Calculated properties

La2CuFeO6 (No. 148); r2SCAN+U; Cv(50 K): 36 J/(mol K); Cv(100 K): 92 J/(mol K); Cv(200 K): 169 J/(mol K); Cv(298 K): 204 J/(mol K); Cv(600 K): 236 J/(mol K); Cv(1000 K): 245 J/(mol K)
MgNiPdF6 (P42nm); r2SCAN+U; Cv(50 K): 28.8 J/(mol K); Cv(100 K): 84.6 J/(mol K); Cv(200 K): 158.4 J/(mol K); Cv(298 K): 189.0 J/(mol K); Cv(600 K): 214.2 J/(mol K); Cv(1000 K): 220.5 J/(mol K)